Simulation summary

At the r²SCAN level, IrNdSi [P213, #198] (remark: 4f levels left out) shows an energy above hull of 0.0 meV/atom, a states at Fermi level of 0.26 per eV per atom, an unenhanced Sommerfeld coefficient of 1.86 mJ/(mol K²), a density of 9.54 g/cm³ and a formation energy with spin-orbit coupling of -1.060 eV/atom.
At the r²SCAN level, Ti6P2O [C2/m] shows an energy above hull of 17 meV/atom, a cohesive energy of 5.61 eV/atom, a states at Fermi level of 0.57 per eV per atom, an unenhanced Sommerfeld coefficient of 12.06 mJ/(mol K²) and a density of 4.89 g/cm³.
At the r²SCAN level, ZnNi14Mn [Amm2, #38] shows an energy above hull of 46 meV/atom, a cohesive energy of 4.40 eV/atom, a states at Fermi level of 0.99 per eV per atom, an unenhanced Sommerfeld coefficient of 37.3 mJ/(mol K²) and a density of 9.02 g/cm³.
According to r²SCAN, Ga2Rh2YLa [P-3m1, #164] has an energy above hull of 54 meV/atom, a cohesive energy of 4.96 eV/atom, a states at Fermi level of 0.57 per eV per atom, an unenhanced Sommerfeld coefficient of 8.04 mJ/(mol K²) and a density of 7.57 g/cm³.
At the r²SCAN level, Zn16AgY2 [R3m, #160] shows an energy above hull of 0.0 meV/atom, a cohesive energy of 2.10 eV/atom, a states at Fermi level of 0.27 per eV per atom, an unenhanced Sommerfeld coefficient of 12.0 mJ/(mol K²) and a density of 7.45 g/cm³.
According to r²SCAN, ScPdZn [Cmcm] has an energy above hull of 0.0 meV/atom, a cohesive energy of 3.94 eV/atom, a states at Fermi level of 0.53 per eV per atom, an unenhanced Sommerfeld coefficient of 3.78 mJ/(mol K²) and a density of 7.03 g/cm³.
At the r²SCAN level, Ni2Y3Si4 [C2/m, #12] shows an energy above hull of 62 meV/atom, a cohesive energy of 5.31 eV/atom, a states at Fermi level of 0.50 per eV per atom, an unenhanced Sommerfeld coefficient of 10.62 mJ/(mol K²) and a density of 5.17 g/cm³.
At the r²SCAN level, Al4Ac3Si6 [P-3m1, #164] shows an energy above hull of 1 meV/atom, a cohesive energy of 4.53 eV/atom, a states at Fermi level of 0.32 per eV per atom, an unenhanced Sommerfeld coefficient of 9.9 mJ/(mol K²), a density of 5.28 g/cm³ and a formation energy with spin-orbit coupling of -0.456 eV/atom.
At the r²SCAN level, PrAgAs2 [Pnma] shows an energy above hull of 0.0 meV/atom, a states at Fermi level of 0.12 per eV per atom, an unenhanced Sommerfeld coefficient of 1.12 mJ/(mol K²) and a density of 7.43 g/cm³.
At the r²SCAN+rVV10 level, RbMnPaS3 [Cmcm] shows an energy above hull of 15 meV/atom, a cohesive energy of 4.96 eV/atom, a states at Fermi level of 0.11 per eV per atom, an unenhanced Sommerfeld coefficient of 1.62 mJ/(mol K²), a density of 5.11 g/cm³ and a formation energy with spin-orbit coupling of -1.567 eV/atom.
At the r²SCAN level, PuRuB2 [Pnma] shows an energy above hull of 0.0 meV/atom, a cohesive energy of 6.03 eV/atom, a states at Fermi level of 0.52 per eV per atom, an unenhanced Sommerfeld coefficient of 4.88 mJ/(mol K²), a density of 12.19 g/cm³ and a formation energy with spin-orbit coupling of -0.583 eV/atom.
At the r²SCAN level, PuCa4H10 [R-3m, #166] shows an energy above hull of 23 meV/atom, a cohesive energy of 2.97 eV/atom, a states at Fermi level of 0.04 per eV per atom, an unenhanced Sommerfeld coefficient of 1.3 mJ/(mol K²), a density of 3.51 g/cm³ and a formation energy with spin-orbit coupling of -0.639 eV/atom.